AgCNS (space group R3m, No. 160), uniaxial strain ∥ [1-100]: +0.5% by r2SCAN meta-GGA => minimum optical phonon frequency ω_min at the Γ point (imaginary modes negative) 51.21 cm-1, mean clamped-ion dielectric constant 3.357, static refractive index n(0) averaged over directions 1.832
PtTa3N (space group Pm-3m, No. 221) by rVV10 => minimum optical phonon frequency ω_min at the Γ point (imaginary modes negative) 86.69 cm-1
Ba2SH2 (space group P-3m1, No. 164), at 8 gigapascals by DFT (PBEsol) => minimum optical phonon frequency ω_min at the Γ point (imaginary modes negative) 84.14 cm-1, mean clamped-ion dielectric constant 4.968, static refractive index n(0) averaged over directions 2.229, linear birefringence (e-ray index minus o-ray index) 0.014
Ga2Zn5S8 (space group I-4m2, No. 119) by r2SCAN meta-GGA => minimum optical phonon frequency ω_min at the Γ point (imaginary modes negative) 65.44 cm-1, direction-averaged lattice contribution to the thermal conductivity at 300 K 13.25 W m⁻¹ K⁻¹, κ_L perpendicular to c at 300 K 12.81 W m⁻¹ K⁻¹, c-axis κ_lat at 300 K 14.12 W m⁻¹ K⁻¹, directionally averaged lattice thermal conductivity at 300 K without isotope scattering 13.67 W m⁻¹ K⁻¹
AgYSi (space group P-6m2, No. 187) by SevenNet-l3i5 (machine-learned potential) => minimum optical phonon frequency ω_min at the Γ point (imaginary modes negative) 107.6 cm-1
Nb2TiZrSi2 (space group P4mm, No. 99) by r2SCAN meta-GGA => minimum optical phonon frequency ω_min at the Γ point (imaginary modes negative) 138.2 cm-1
ordered In0.8Ga0.2As (space group Imm2, No. 44), uniaxial strain ∥ [100]: -2% by PET-OMAD-S (machine-learned potential) => minimum optical phonon frequency ω_min at the Γ point (imaginary modes negative) 42.97 cm-1
In2Ga4PSb5 (space group P3m1, No. 156) by MACE-MPA-0 (machine-learned potential) => minimum optical phonon frequency ω_min at the Γ point (imaginary modes negative) 25.13 cm-1
HfCr2SiC4 (space group P3m1) by DFT (PBEsol) => minimum optical phonon frequency ω_min at the Γ point (imaginary modes negative) 81.10 cm-1
Li2AlBSe4 (space group I-4) by DFT (PBEsol) => minimum optical phonon frequency ω_min at the Γ point (imaginary modes negative) 75.78 cm-1
CuPt2Co (space group Pmmm, No. 47) by SevenNet-0 (machine-learned potential) => minimum optical phonon frequency ω_min at the Γ point (imaginary modes negative) 67.27 cm-1
In3Ga2AsSb4 (space group Imm2) by r2SCAN meta-GGA => minimum optical phonon frequency ω_min at the Γ point (imaginary modes negative) 35.84 cm-1, direction-averaged lattice contribution to the thermal conductivity at 300 K 11.41 W m⁻¹ K⁻¹, directionally averaged lattice thermal conductivity at 300 K without isotope scattering 11.49 W m⁻¹ K⁻¹